Computed values

With r2SCAN, we obtain for the cobalt silicide Co2Si3 (P-4c2) a net magnetization of 0.20 Bohr magnetons per atom.

With r2SCAN, we obtain for the gadolinium iron silicide GdFe2Si2 (I4/mmm) a net magnetization of 2.42 Bohr magnetons per atom.

With r2SCAN, we obtain for the strontium copper arsenide SrCuAs (P63/mmc) a net magnetization of 0.00 Bohr magnetons per atom.

Calculations on intermetallic NbNiIr (Imm2) with r2SCAN yield a net magnetization of 0.00 Bohr magnetons per atom.

Calculations on CoMoO(PO4) (Pnnm) with r²SCAN+U yield a net magnetization of 0.00 Bohr magnetons per atom.

Calculations on NaFeF4 (C2) with r²SCAN+rVV10 yield a net magnetization of 0.28 Bohr magnetons per atom.

With r2SCAN, we obtain for the sodium gallium arsenide NaGaAs (P4/nmm) a net magnetization of 0.00 Bohr magnetons per atom.

Calculations on CuAlI4 (I-4) with r²SCAN+rVV10 yield a net magnetization of 0.00 Bohr magnetons per atom.

Calculations on the lanthanum rhodium hydride LaRhH6 (F-43m) with r2SCAN yield a net magnetization of 0.00 Bohr magnetons per atom.

With r2SCAN, we obtain for NaCl-type PaAs a net magnetization of 0.00 Bohr magnetons per atom.

With PBEsol, we obtain for LiPtAl2 (Fm-3m) a net magnetization of 0.00 Bohr magnetons per atom.

Calculations on Sr2LaAsO6 (Fm-3m) with r²SCANh yield a net magnetization of 0.00 Bohr magnetons per atom.

With r2SCAN, we obtain for intermetallic BaCuAg (Pmma) a net magnetization of 0.00 Bohr magnetons per atom.

Calculations on Rb6K3Rh2O9 (C2/m) with r2SCAN yield a net magnetization of 0.00 Bohr magnetons per atom.

With r2SCAN, we obtain for KBaZn2As2 (P63/mmc) a net magnetization of 0.00 Bohr magnetons per atom.

With HSE06, we obtain for the sodium copper selenide NaCuSe (P4/nmm) a net magnetization of 0.00 Bohr magnetons per atom.